Simulation summary

Si₂Se (space group Cmcm); r2SCAN + spin-orbit coupling (remark: The undoped crystal's own electrons and holes change the coefficient by 10 μV/K or more up to 10¹⁹ per cm³ at 300 K, up to 10²⁰ at 600 K and up to 10²⁰ at 900 K, and the second set's often at heavier doping and lower temperature too. Those values, of which some even have their sign reversed, hang on the gap, and on giving electrons and holes the same relaxation time. r2SCAN usually makes a gap too narrow. HSE06 gives these bands a gap of 0.50 eV); intrinsic σ/τ along the a axis at 300 K: 1.3 ×10¹⁸ per Ω m s; intrinsic σ/τ along the a axis at 600 K: 6.1 ×10¹⁸ per Ω m s; intrinsic σ/τ along the a axis at 900 K: 12 ×10¹⁸ per Ω m s; relaxation-time-normalized electrical conductivity of the undoped crystal parallel to the b axis at 300 K: 0.19 ×10¹⁸ per Ω m s; relaxation-time-normalized electrical conductivity of the undoped crystal parallel to the b axis at 600 K: 0.80 ×10¹⁸ per Ω m s; relaxation-time-normalized electrical conductivity of the undoped crystal parallel to the b axis at 900 K: 1.5 ×10¹⁸ per Ω m s
SbAs3Se6 (space group P21/m); r2SCAN + spin-orbit coupling (remark: The undoped crystal's own electrons and holes change the coefficient by 10 μV/K or more up to 10¹⁸ per cm³ at 600 K and up to 10¹⁹ at 900 K, and the second set's often at heavier doping and lower temperature too. Those values, of which some even have their sign reversed, hang on the gap, and on giving electrons and holes the same relaxation time. r2SCAN usually makes a gap too narrow. HSE06 gives these bands a gap of 0.91 eV); intrinsic conductivity per unit relaxation time (σ/τ) at T = 300 K: 2e-05 ×10¹⁸ per Ω m s; intrinsic conductivity per unit relaxation time (σ/τ) at T = 600 K: 0.021 ×10¹⁸ per Ω m s; intrinsic conductivity per unit relaxation time (σ/τ) at T = 900 K: 0.25 ×10¹⁸ per Ω m s
CoP₂ (cobalt diphosphide) (space group P2₁/c); HSE06 + spin-orbit coupling; intrinsic conductivity per unit relaxation time (σ/τ) at T = 600 K: 0.0087 ×10¹⁸ per Ω m s; intrinsic conductivity per unit relaxation time (σ/τ) at T = 900 K: 0.22 ×10¹⁸ per Ω m s
Mg₂Cd₃TeS₄ (space group I4̄m2); HSE06 + spin-orbit coupling; intrinsic σ/τ along the a axis at 900 K: 0.00023 ×10¹⁸ per Ω m s; intrinsic σ/τ along c at 900 K: 0.00016 ×10¹⁸ per Ω m s
Hg₂Ge₂AsP₃ (space group C2); HSE06 + spin-orbit coupling; undoped σ/τ along the least conducting axis at 300 K: 3.8e-05 ×10¹⁸ per Ω m s; undoped σ/τ along the least conducting axis at 600 K: 0.015 ×10¹⁸ per Ω m s; undoped σ/τ along the least conducting axis at 900 K: 0.15 ×10¹⁸ per Ω m s
SnSiP₃ (space group Pnma); HSE06 + spin-orbit coupling; intrinsic σ/τ along the a axis at 300 K: 260 ×10¹⁸ per Ω m s; intrinsic σ/τ along the a axis at 600 K: 260 ×10¹⁸ per Ω m s; intrinsic σ/τ along the a axis at 900 K: 260 ×10¹⁸ per Ω m s; relaxation-time-normalized electrical conductivity of the undoped crystal parallel to the b axis at 300 K: 220 ×10¹⁸ per Ω m s; relaxation-time-normalized electrical conductivity of the undoped crystal parallel to the b axis at 600 K: 210 ×10¹⁸ per Ω m s; relaxation-time-normalized electrical conductivity of the undoped crystal parallel to the b axis at 900 K: 210 ×10¹⁸ per Ω m s
ZrPdSn (space group F4̄3m); r2SCAN + spin-orbit coupling (remark: The undoped crystal's own electrons and holes change the coefficient by 10 μV/K or more up to 10¹⁹ per cm³ at 600 K and up to 10²⁰ at 900 K, and the second set's often at heavier doping and lower temperature too. Those values, of which some even have their sign reversed, hang on the gap, and on giving electrons and holes the same relaxation time. HSE06 gives these bands a gap of 0.63 eV); intrinsic conductivity per unit relaxation time (σ/τ) at T = 300 K: 0.00014 ×10¹⁸ per Ω m s; intrinsic conductivity per unit relaxation time (σ/τ) at T = 600 K: 0.069 ×10¹⁸ per Ω m s; intrinsic conductivity per unit relaxation time (σ/τ) at T = 900 K: 0.70 ×10¹⁸ per Ω m s
HgZnTe2 (space group Pmn21); r2SCAN + spin-orbit coupling (remark: The undoped crystal's own electrons and holes change the coefficient by 10 μV/K or more up to 10¹⁸ per cm³ at 600 K and up to 10¹⁹ at 900 K, and the second set's often at heavier doping and lower temperature too. Those values, of which some even have their sign reversed, hang on the gap, and on giving electrons and holes the same relaxation time. r2SCAN usually makes a gap too narrow. HSE06 gives these bands a gap of 0.72 eV); intrinsic conductivity per unit relaxation time (σ/τ) at T = 300 K: 0.0012 ×10¹⁸ per Ω m s; intrinsic conductivity per unit relaxation time (σ/τ) at T = 600 K: 0.085 ×10¹⁸ per Ω m s; intrinsic conductivity per unit relaxation time (σ/τ) at T = 900 K: 0.43 ×10¹⁸ per Ω m s